Computed values

Compound	Space group	Theory	K_0 [GPa]
BaIn6La2	P6/mmm	r2SCAN	46
Al3Ge2NiSr3	P-62m	PBEsol	59